Calculated properties

* glassy Zn-Sn-Ga-In-O (cation ratio Zn:Sn:Ga:In = 36:30:29:5): r²SCAN+rVV10 (remark: a learned potential made the glass) phonon heat capacity C$_{v}$(100 K) in the harmonic approximation 0.190 J/g·K, phonon heat capacity C$_{v}$(150 K) in the harmonic approximation 0.279 J/g·K, phonon heat capacity C$_{v}$(200 K) in the harmonic approximation 0.347 J/g·K, phonon heat capacity C$_{v}$(250 K) in the harmonic approximation 0.398 J/g·K, phonon heat capacity C$_{v}$(300 K) in the harmonic approximation 0.436 J/g·K, phonon heat capacity C$_{v}$(400 K) in the harmonic approximation 0.483 J/g·K
* beta-Ga$_{2}$O$_{3}$ (C2/m), iron–lithium complex (Fe$_\text{Ga}$–Li$_\text{i}$): DFT-HSE06 double donor level (+/2+) above E$_{v}$ 0.32 eV, double donor level (+/2+) below E$_{c}$ 3.86 eV, donor level (0/+) above E$_{v}$ 3.11 eV, donor level (0/+) below E$_{c}$ 1.08 eV
* Sc$_{2}$S$_{3}$ (C2/m): GAM formation energy from the elements -1.47 eV per atom; vs measured: Sc2S3 (Fddd): formation enthalpy -1171.5 kJ/mol (298 K)
* β-AuSe (C2/m): optB86b-vdW vacuum level difference across the freestanding monolayer 0.00 eV